Calculated properties

MgZnGeSiAs4 (I-4) (+2.4% uniaxial strain along [110], other dimensions held) was studied in HSE06, where its calculated band gap equals 1.5 eV.

Within r2SCAN, a complex of an Al-for-Mg substitution and the Mg vacancy in rock salt MgO is found to have a (+2/+1) level relative to the valence band maximum of -0.39 eV, a (+1/0) level relative to the valence band maximum of -0.07 eV and a (0/−1) level relative to the valence band maximum of 0.31 eV.

Within r2SCAN+rVV10, C<sub>10</sub>H<sub>4</sub>N<sub>2</sub>S<sub>2</sub> (P-1) is found to have a formation energy from the elements of 0.2 eV per atom.

AgMn<sub>2</sub>AlTe<sub>4</sub> (C2) was studied in r2SCAN+rVV10, where its crystallographic density D<sub>x</sub> equals 5.48 g/cm^3, its energy relative to the most stable decomposition products equals 59 meV per atom and its E<sub>coh</sub> equals 3.41 eV per atom.

W<sub>8</sub>Ru (I4/mmm) was studied in r2SCAN, where its modulus of rigidity (G) equals 143 GPa, its E-modulus equals 374 GPa, its Poisson's ratio ν equals 0.30, its crystallographic density D<sub>x</sub> equals 18.5 g/cm^3, its bulk modulus (K) equals 317 GPa and its universal anisotropy index A^U equals 0.01.

Mg2AuN (R-3m) was studied in HSE06, where its calculated band-gap energy (incl. SOC) equals 0.00 eV.

KGaH<sub>2</sub> (Cmcm) was studied in r2SCAN, where its electron Fröhlich coupling constant equals 1.10, its polaronic binding energy of a conduction electron equals 41 meV, its conduction-band polaron mass equals 0.19 mₑ and its effective longitudinal optical phonon frequency equals 38 meV.

Within r2SCAN, CeZn5 (P6/mmm) is found to have a maximum spin moment within an atomic sphere of 0.99 Bohr magnetons.

Ge5S3Te2 (C2/m) was studied in SevenNet-l3i5 (machine-learned potential), where its lowest optical-branch frequency at the BZ center (negative for an imaginary mode) equals -109.7 cm⁻¹.

Within r2SCAN+rVV10, KHgI<sub>3</sub>·H<sub>2</sub>O (Pna2<sub>1</sub>) is found to have an energy above hull (E<sub>hull</sub>) of 0.0 meV per atom, an E<sub>coh</sub> of 2.65 eV per atom, a crystallographic density D<sub>x</sub> of 4.71 g/cm^3 and a ΔH<sub>f</sub> (incl. SOC) of -0.952 eV per atom.

K<sub>2</sub>BaCdBiSb (Pmc2<sub>1</sub>) was studied in r2SCAN+rVV10, where its V<sub>zz</sub> at the Ba nucleus equals 5.12 ×10²¹ V/m², its quadrupole asymmetry parameter for barium equals 0.15, its absolute value of eQV_zz/h at the barium nucleus equals 29.2 MHz, its highest-frequency Ba NQR line equals 14.7 MHz, its V<sub>zz</sub> at the Cd nucleus equals -3.49 ×10²¹ V/m² and its quadrupole asymmetry parameter for cadmium equals 0.87.

Within r2SCAN, Ba<sub>4</sub>Nb<sub>2</sub>WO<sub>12</sub> (R3m) is found to have a K/G of 1.90, a v<sub>l</sub> of 5.43 km/s, a shear-wave speed c<sub>s</sub> of 3.02 km/s, a Debye-averaged speed of sound of 3.36 km/s, a θ<sub>D</sub> of 412 K and a κ<sub>L</sub>,min of 1.1 W/(m K).

Within r2SCAN, Sc<sub>2</sub>TeS (R3m) is found to have a Drude plasma frequency of 1.02 eV, a square root of the mean-square Fermi velocity of 2.72 ×10⁵ m/s, a ρ<sub>0λ</sub> product of 136 ×10⁻¹⁶ Ω m², an ω<sub>p</sub>,min of 0.74 eV, a largest intraband plasma frequency of 1.14 eV and a ρλ product along the best axis of 112 ×10⁻¹⁶ Ω m².

Within HSE06, K<sub>2</sub>CuO<sub>2</sub> (Immm) is found to have a calculated smallest direct gap of 3.31 eV, a crystallographic density D<sub>x</sub> of 3.73 g/cm^3 and an energy relative to the most stable decomposition products of 65 meV per atom.

Within r2SCAN+rVV10, IrS<sub>4</sub> (P2<sub>1</sub>/c) (for T = 600 K) (remark: metallic, and in good metals electrons carry most of the heat; the lattice part leaves out scattering by electrons, so may be too high) is found to have a phononic part of the thermal conductivity for heat flow along the crystallographic a axis of 2.9 W/(m K), a b-axis lattice thermal conductivity of 8.2 W/(m K) and a phonon thermal conductivity parallel to c of 9.9 W/(m K).

Experiment gives K (Im-3m) a C44 of 1.88 GPa (cubic, single crystal, 295 K). K (Im-3m) was studied in RPBE, where its stiffness matrix element C33 equals 3.6 GPa, its stiffness matrix element C44 equals 2.4 GPa and its stiffness matrix element C66 equals 2.4 GPa.

Within PBEsol+U, TiNbO<sub>4</sub> (I4<sub>1</sub>md) is found to have an ε<sub>s</sub> of 115.

Within r2SCAN+rVV10, UP2S6 (P4_2/m) is found to have a magnetic moment at the U site of 1.94 Bohr magnetons.

Within HSE06, RbScTe<sub>2</sub> (R-3m) is found to have a calculated band gap of 1.4 eV.

Within r2SCAN+D3(BJ)-ATM, C6H4F4Br2Bi2 (P-1) is found to have a formation energy from the elements of -0.3 eV per atom.

Within r2SCAN, Nb2Fe3Sn (P63/mmc) is found to have a modulus of rigidity (G) of 70.0 GPa, an E-modulus of 183 GPa, a Poisson's ratio ν of 0.31, a crystallographic density D<sub>x</sub> of 8.59 g/cm^3, a bulk modulus (K) of 157 GPa and a universal anisotropy index A^U of 0.29.

Within HSE06+SOC, mobile holes (h⁺) in scheelite-type KIO<sub>4</sub> (remark: The holes are so heavy that they may hop rather than move in bands, which the calculation assumes) is found to have a Seebeck coefficient at 300 K and a carrier concentration of 1e+18 cm⁻³ of 850 μV K⁻¹, a Seebeck coefficient at 300 K and a carrier concentration of 1e+19 cm⁻³ of 652 μV K⁻¹, a Seebeck coefficient at 300 K and a carrier concentration of 1e+20 cm⁻³ of 453 μV K⁻¹ and a Seebeck coefficient at 300 K and a carrier concentration of 1e+21 cm⁻³ of 254 μV K⁻¹.

Within r2SCAN, MgTiRh (P4/nmm) is found to have an imaginary dielectric function ε<sub>2</sub> (interband only) at 0.5 eV of 46, an imaginary dielectric function ε<sub>2</sub> (interband only) at 0.75 eV of 44, an imaginary dielectric function ε<sub>2</sub> (interband only) at 1 eV of 37, an imaginary dielectric function ε<sub>2</sub> (interband only) at 1.25 eV of 31, an imaginary dielectric function ε<sub>2</sub> (interband only) at 1.5 eV of 33 and an imaginary dielectric function ε<sub>2</sub> (interband only) at 2 eV of 31.

The H interstitial in beta-Ca<sub>2</sub>SiO<sub>4</sub> (P2<sub>1</sub>/c) (Δμ at the growth limit of lowest defect ΔH<sub>f</sub>) was studied in r2SCAN with HSE06 band edges, where its formation energy in the +1 charge state with the Fermi level at the valence band maximum equals -1.88 eV and its formation energy in the -1 charge state with the Fermi level at the valence band maximum equals 6.23 eV.